DFT results

Ca2Al3Hf18N23 (R3m), wavelength: 800, thickness: 10 by r2SCAN, from the optical spectrum → plasma energy of the free electrons 5.29 eV